First-principles data

formula; space group; theory; result
monoclinic Rh5Pt7; C2/m; r²SCAN; formation energy -0.03 eV/atom
orthorhombic BiFeO4; Cmmm; r²SCAN+U; "largest atomic moment 4.00 μB; magnetisation 0.00 T; lead of parallel spins over the best other order -71 meV per magnetic atom"